* Zr5Sb3 [Pnma], (001) surface, ending in 2 Sb over Zr and, on the other side, ending in Sb over Zr: r2SCAN γ_avg 1.46 J m-2, average tensile surface stress (τ_11 + τ_22)/2 1.3 N/m
* wurtzite-stannite copper zinc germanium sulfide, Pm dopant on a Cu site: r2SCAN with HSE06 band edges (remark: further charges may be stable) 0–0 transition energy for electron capture starting from charge state +1 0.92 eV, Franck-Condon shift d_FC for capture of an electron by a center of charge +1 0.62 eV, avg. phonon energy (e⁻ capture at q = +1) 15 meV, lower bound on the Huang–Rhys factor S for electron capture in charge state +1 40.7, classical electron capture barrier for charge state +1 0.04 eV
* Th6Mn23-type Zr6Fe23(111) surface [Fm-3m], 3 Fe termination above Fe and, on the other side, Fe termination above 3 Fe: r2SCAN γ_avg 2.33 J m-2, average tensile surface stress (τ_11 + τ_22)/2 1.5 N/m
* CsRbO2Cl(010) surface [Cm], 9.7 Å film: r2SCAN average nearest-neighbor distance 2.326 Å, distance between the top and bottom atomic planes of the slab 7.390 Å, shortest interatomic distance d_min 1.314 Å
* PbHgGa2I8 [C2/m]: r2SCAN+rVV10 energy above hull (E_hull) 67 meV per atom, energy of cohesion 2.28 eV per atom, calculated density 5.11 g/cc, DFT+SOC formation energy -0.451 eV per atom
* LaCaNiCu [Amm2]: PET-OMat-S (machine-learned potential) heat of formation -0.22 eV per atom
* cubic Laves phase TiCr2, +1.5% biaxial strain in the (001) plane: HSE06 lowest q = 0 optical phonon frequency ν_opt (minus sign if imaginary) 234.2 cm⁻¹
* PrPd2Al [Pnma]: r2SCAN (remark: metallic, and in good metals electrons carry most of the heat) ratio of bulk to shear moduli (K/G) 3.18, v_l 4.22 km s⁻¹, transverse sound velocity 1.99 km s⁻¹, average speed of sound 2.24 km s⁻¹, Debye temperature θ_D 247 K, glass limit of κ_lat 0.63 W/(m K)
* Sc3Se2S(100) surface [Immm], 7.5 Å film: LDA (remark: doubtful: it includes the strain energy of another functional's geometry) specific surface energy 1.11 J m-2
* SrCu9Ge4 [I4/mcm]: r2SCAN EFG tensor eigenvalue V_zz for Sr -1.12 ×10²¹ V/m², η_Q(Sr) 0.00, magnitude of e²qQ/h at the Sr site 8.24 MHz, Sr NQR frequency ν_NQR (highest line) 1.37 MHz, EFG tensor eigenvalue V_zz for Ge 6.07 ×10²¹ V/m², η_Q(Ge) 0.79
* Bi2SeS2 [R-3m]: r2SCAN and r2SCAN+rVV10 static dielectric constant κ 58.1
* SnTeS4 [C2/m]: r2SCAN+rVV10 monolayer electron affinity 5.11 eV, layer thickness between outermost atomic planes 3.05 Å, interlayer d-spacing of the bulk 5.96 Å, shortest interlayer contact 3.65 Å
* HgIr(PO4)2 [C2/m]: r2SCAN DOS at the Fermi level 0.20 per eV per atom
* InSbS3 [Pnma], interstitial S, in the growth that favours it most: r2SCAN+rVV10 with HSE06 band edges (remark: further charges may be stable) formation energy E_f of the defect with charge +2 for a Fermi level at the top of the valence band -0.77 eV, formation energy E_f of the defect with charge +1 for a Fermi level at the top of the valence band 0.33 eV, formation energy E_f of the defect with charge 0 for a Fermi level at the top of the valence band 1.15 eV, formation energy E_f of the defect with charge -1 for a Fermi level at the top of the valence band 3.29 eV, formation energy E_f of the defect with charge -2 for a Fermi level at the top of the valence band 5.40 eV
* C11H13Cl2N3OPt [P-1]: r2SCAN+rVV10 energy above hull (E_hull) 233 meV per atom, energy of cohesion 4.75 eV per atom, calculated density 2.36 g/cc, DFT+SOC formation energy -0.191 eV per atom
* BiNiO4 [I41md]: HSE06 maximum absolute local magnetic moment on Ni (atomic-sphere integration) 1.07 Bohr magnetons